{"formula": "Zr-Ti-V-Mn compound Zr2TiV6Mn3", "sg": "Immm, No. 71", "case": "-1% [001] uniaxial strain", "xc": "r²SCAN", "largest V–ligand distance in the first coordination shell [angstrom]": 3.189, "strain averaged over the two transverse directions [%]": 0.324}
{"formula": "Zr2V2B3", "sg": "C2/m", "case": "-1% biaxial strain in the (010) plane", "xc": "r²SCAN", "largest V–ligand distance in the first coordination shell [angstrom]": 2.114, "strain component in the direction normal to (010) [%]": 0.630}